First-principles data

VNiAs in Pnma, no. 62 was studied in DFT (PBE), where its modulus of elasticity in shear equals 64 GPa and its Young's modulus of elasticity equals 171 GPa.